DFT results

When AgBiTe2 (I-42d) is calculated with r²SCAN+rVV10 with the gap of HSE06, with independent particles, the k_film(248 nm) is 1.70 and the n_film(248 nm) is 2.09. We ran r²SCAN+U, with independent particles on Ti2NbO6 (C2/m) and found that its k_film(248 nm) is 1.53 and its n_film(248 nm) is 2.26.